First-principles data

At the r²SCAN with HSE06 band edges level, a Nb_Ti center in SrTiSiO₅ in #15 (remark: further charges may be stable) shows a zero phonon line (hole capture at charge 0) of 3.59 eV, a relaxation energy (hole capture at charge 0) of 0.92 eV, a mean phonon energy (hole capture at charge 0) of 93 meV, a lower bound on the Huang Rhys factor (hole capture at charge 0) of 10.0 and an emission peak if radiative (hole capture at charge 0) of 2.67 eV.
According to r²SCAN+rVV10, C10H18O6Zn in P21/c has an electron density of states mass of 5.8 m_e, an effective density of conduction states at 300 K of 3.5e+20 per cm³, a distance to the next conduction band of 0.00 eV, a hole mass of 20 m_e, a hole density of states mass of 16 m_e and an effective density of valence states at 300 K of 1.6e+21 per cm³.